Simulation summary

## BaCuSi2P3 in P21/m, No. 11
r2SCAN results
valence band edge slope dE_v/dT at 300 K with fixed lattice parameters: 0.11 meV/K
VBM ZPR (fixed lattice): 37 meV
fixed-lattice ΔE_VBM(300 K): 57 meV

## rock-salt magnesium sulphide in Fm-3m, No. 225
r2SCAN results
temperature coefficient of the conduction band edge at 300 K (fixed lattice): -0.07 meV/K
zero-point renormalization of the conduction band minimum at fixed lattice parameters: -60 meV
electron–phonon renormalisation of the conduction band minimum at 300 K with fixed lattice parameters: -67 meV

## MgGa2SiN4 in I-42m, No. 121
r2SCAN results
temperature coefficient of the conduction band edge at 300 K (fixed lattice): -0.19 meV/K
zero-point renormalization of the conduction band minimum at fixed lattice parameters: -122 meV
electron–phonon renormalisation of the conduction band minimum at 300 K with fixed lattice parameters: -151 meV

## SrZnO2 (strontium zinc oxide) in Pnma, No. 62
r2SCAN results
temperature coefficient of the conduction band edge at 300 K (fixed lattice): -0.27 meV/K
zero-point renormalization of the conduction band minimum at fixed lattice parameters: -133 meV
electron–phonon renormalisation of the conduction band minimum at 300 K with fixed lattice parameters: -175 meV

## zircon-type lutetium orthovanadate
r2SCAN results
valence band edge slope dE_v/dT at 300 K with fixed lattice parameters: 0.48 meV/K
VBM ZPR (fixed lattice): 278 meV
fixed-lattice ΔE_VBM(300 K): 367 meV

## Al7BN8 in Cm, No. 8
r2SCAN results
temperature coefficient of the conduction band edge at 300 K (fixed lattice): -0.23 meV/K
zero-point renormalization of the conduction band minimum at fixed lattice parameters: -205 meV
electron–phonon renormalisation of the conduction band minimum at 300 K with fixed lattice parameters: -234 meV

## AgInSnS4 in Imma, No. 74
r2SCAN results
valence band edge slope dE_v/dT at 300 K with fixed lattice parameters: 0.22 meV/K
VBM ZPR (fixed lattice): 55 meV
fixed-lattice ΔE_VBM(300 K): 96 meV

## Ag2HgGeTeS3 in Cm, No. 8
r2SCAN results
temperature coefficient of the conduction band edge at 300 K (fixed lattice): 0.01 meV/K
zero-point renormalization of the conduction band minimum at fixed lattice parameters: -22 meV
electron–phonon renormalisation of the conduction band minimum at 300 K with fixed lattice parameters: -11 meV